Compound & Symmetry & System & Method & Relative change in volume ΔV/V$_{0}$ [%] \\
\hline
CuInTe$_{2}$ & I$\bar{4}$2d, No. 122 & at a pressure of 3 GPa & DFT (PBEsol) & -5.009 \\
alpha-GeTe & R3m, No. 160 & at a pressure of 4.5 GPa & DFT (PBEsol) & -7.659 \\
CdCN$_{2}$ & R$\bar{3}$m, No. 166 & at a pressure of 10 GPa & DFT (PBEsol) & -8.670 \\
anatase (TiO$_{2}$) & - & at a pressure of 1.5 GPa & DFT (PBEsol) & -0.829 \\
NaYS$_{2}$ & R$\bar{3}$m, No. 166 & at a pressure of 1 GPa & DFT (PBEsol) & -1.983 \\
B2NAs & P-4m2 & at 3 GPa & r2SCAN meta-GGA & -1.408 \\
α-Sc & - & at a pressure of 6 GPa & DFT (PBEsol) & -8.635 \\
delafossite CuGaO$_{2}$ & - & at a pressure of 15 GPa & DFT (PBEsol) & -7.718 \\